{"formula": "Hg1 Sn2 Te4 Zn1", "sg": "C2/m, monoclinic", "xc": "DFT (PBEsol)", "volume of the unit cell [Å³]": 441.2, "number of atoms in the cell": 16, "volume per atom [Å³]": 27.57}
{"formula": "Ti2InS", "sg": "R3m", "xc": "SOGGA11", "volume of the unit cell (hexagonal axes) [Å³]": 223.4, "number of atoms in the cell": 12}